{"compound": "Sn₅MgTe₆", "space_group": "C2/m, No. 12", "method": "r²SCAN shifted to the HSE06 gap+SOC", "refractive index n (λ → ∞)": 6.11, "optical dielectric constant": 37.4, "optical constant n at 589 nm": 4.16, "static electronic birefringence": 0.323, "birefringence (λ = 589 nm)": 0.281, "direct absorption onset at α = 1 μm⁻¹ [eV]": 0.35}
{"compound": "CdGeTeO₆", "space_group": "P312, No. 149", "method": "SevenNet-l3i5 (machine-learned potential)", "V/N [A^3/atom]": 13}